First-principles data

Crystal	Space group	Functional	Result
MoW2Ge	Ama2	PBEsol	unit cell volume 240.3 Å³; number of formula units Z 4; volume per atom 15.02 Å³
InNO₄	P3₂21	PBE	unit cell volume 187.9 Å³; number of formula units Z 3